Computed values

compound & symmetry & method & result & measured \\
\hline
cristobalite-like GeSe2 & I-42d & r2SCAN+rVV10 shifted to the HSE06 gap & n$_∞$ 2.67; electronic contribution to the dielectric constant 7.14; optical constant n at 589 nm 2.94; optical anisotropy Δn in the long-wavelength limit 0.075; birefringence value (Δn) at λ = 589 nm 0.049; direct absorption onset at α = 1 μm⁻¹ 2.85 eV & GeSe2 (phase not stated): refractive index = 3.32 (at 589 nm, greatest principal value) \\
LiB$_{13}$C$_2$ & #74 & r2SCAN shifted to the HSE06 gap & n$_∞$ 2.59; electronic contribution to the dielectric constant 6.71; optical constant n at 589 nm 2.69; optical anisotropy Δn in the long-wavelength limit 0.158; birefringence value (Δn) at λ = 589 nm 0.182; Abbe number 23 & - \\